Calculated properties

| compound | symmetry | theory | superconducting Tc at mu* = 0.10 in the absence of 4f moments [K] | superconducting Tc at mu* = 0.16 in the absence of 4f moments [K] |
|---|---|---|---|---|
| Tb-Pt-In compound TbPtIn | P-62m, No. 189 | DFT (r2SCAN) | 4.4 | 2.4 |